Computed values

orthorhombic ZnSiO3 pyroxene / DFT (r2SCAN) / Frohlich constant for electrons: 2.05 / electron-polaron binding energy E_b: 137 meV / polaron effective mass m*_p (electron): 0.63 m_e / average ħω_LO: 65 meV
trigonal Sc2O2S in P-3m1, trigonal / DFT (r2SCAN) / Frohlich constant for electrons: 1.51 / electron-polaron binding energy E_b: 105 meV / polaron effective mass m*_p (electron): 1.1 m_e / valence-band Fröhlich constant: 1.73 / stabilisation energy of the hole polaron: 120 meV
orthorhombic MgZn2S3 in Cmc21, orthorhombic / DFT (r2SCAN) / Frohlich constant for electrons: 0.669 / electron-polaron binding energy E_b: 31 meV / polaron effective mass m*_p (electron): 0.26 m_e / valence-band Fröhlich constant: 1.52 / stabilisation energy of the hole polaron: 70 meV / hole effective mass including the polaron correction: 1.8 m_e